Simulation summary

| Crystal | Method | Remark | Result |
|---|---|---|---|
| cubic tantalum nitride (100) on a Sr₃Ti₂O₇(001) substrate | r2SCAN+rVV10 | this method failed a lab check: work of separation | work of separation 0.992 J/m² |
| cobalt digermanide (201) on a Ba₃As₂O₈(011̄2) substrate | r2SCAN+rVV10 | this method failed a lab check: work of separation | work of separation 0.60 J/m² |
| Ti₃AlN(100) on a dysprosium(101̄0) substrate | r2SCAN+rVV10 | - | work of separation 2.40 J/m²; shortest distance across 2.80 Å; contact potential 0.69 eV |
| Pnma SrZnO2(001) on R-3m KTbS2(0001), fit 2 | r2SCAN+rVV10 | - | work of separation 0.331 J/m²; shortest distance across 2.67 Å; interface dipole 0.598 eV |
| magnesium phosphide (100) on a tetragonal zirconia(001) substrate | r2SCAN+rVV10 | - | work of separation 1.56 J/m²; shortest distance across 1.99 Å; interface dipole 0.08 eV |
| lithium orthoniobate (110) on a NbRuSb(110) substrate | r2SCAN+rVV10 | - | work of separation 0.962 J/m²; shortest distance across 1.97 Å; interface dipole -0.939 eV |
| F-43m GaSb(110) on Ibam SiS2(010) | r2SCAN+rVV10 | - | work of separation 0.142 J/m²; shortest distance across 3.62 Å; interface dipole 0.0535 eV |
| CuZn(110) on a cobalt monosilicide (001) (FeSi type) substrate | r2SCAN+rVV10 | - | work of separation 2.88 J/m²; work of adhesion (at most twice the metal's surface energy) 2.88 J/m²; contact angle 39 degrees; spacing 1.81 Å |
| bismuth oxyselenide (112) on a ScAl₃N₄(010) [wurtzite (11-20)] substrate | r2SCAN+rVV10 | - | work of separation 1.00 J/m²; shortest distance across 1.78 Å; interface dipole 0.11 eV |
| Pt₃Te₄(0001) on a potassium hydride (110) substrate, coincidence cell 2 | r2SCAN+rVV10 | this method failed a lab check: work of separation | work of separation 0.302 J/m² |
| Fm-3m KCl(100) on Pnma SrGd2O4(001) | r2SCAN+rVV10 | - | work of separation 0.455 J/m²; shortest distance across 2.73 Å; interface dipole -0.786 eV |
| copper germanium telluride (010) on an indium phosphide (110) substrate | r2SCAN+rVV10 | this method failed a lab check: work of separation | work of separation 1.25 J/m² |
| palladium(111) on a Ta-terminated tantalum nitride (0001) (tungsten carbide structure) substrate | r2SCAN+rVV10 | this method failed its lab check | work of separation 5.76 J/m²; work of adhesion (at most twice the metal's surface energy) 3.78 J/m²; contact angle 0 degrees |
| Fm-3m Ir(111) on Im-3m W(100), fit 4 | r2SCAN+rVV10 | - | work of separation 6.11 J/m²; shortest distance across 2.55 Å; contact potential 1.21 eV |
| Fm-3m HgF2(110) on F-43m ZnSe(110) | r2SCAN+rVV10 | - | work of separation 1.46 J/m²; shortest distance across 1.93 Å; interface dipole -0.229 eV |
| SrMg₂Sb₂(0001) on a bismuth selenide (0001) substrate, coincidence cell 2 | r2SCAN+rVV10 | - | work of separation 0.409 J/m²; shortest distance across 2.70 Å; interface dipole -0.569 eV |
| sodium fluoride (100) on an yttrium oxyfluoride (0001) substrate | r2SCAN+rVV10 | - | work of separation 0.473 J/m²; shortest distance across 2.22 Å; interface dipole -1.07 eV |
| copper aluminum ditelluride (110) on a cubic copper(I) iodide (110) substrate | r2SCAN+rVV10 | - | work of separation 0.72 J/m²; shortest distance across 2.50 Å; interface dipole 0.31 eV |
| Ta₂Te₃(201̄) on an YPt₃(110) substrate | r2SCAN+rVV10 | - | work of separation 1.67 J/m²; shortest distance across 2.44 Å; contact potential -0.07 eV |
| barium oxide (100) on a cadmium telluride (110) substrate | r2SCAN+rVV10 | - | work of separation 0.47 J/m²; shortest distance across 2.18 Å; interface dipole -2.07 eV |
| pentatungsten trisilicide (101) on a magnesium silicon nitride (010) substrate | r2SCAN+rVV10 | this method failed a lab check: work of separation | work of separation 2.81 J/m² |
| scandium arsenide (100) on a cadmium oxide (100) substrate | r2SCAN+rVV10 | this method failed a lab check: work of separation | work of separation 1.21 J/m² |
| calcium cyanamide (011̄2) on a zinc germanium phosphide (110) substrate | r2SCAN+rVV10 | - | work of separation 0.961 J/m²; shortest distance across 2.12 Å; interface dipole -2.26 eV |
| Fm-3m Ag(111) on Fd-3m LuIr2(111) | r2SCAN+rVV10 | - | work of separation 2.70 J/m²; shortest distance across 2.68 Å; contact potential 0.44 eV |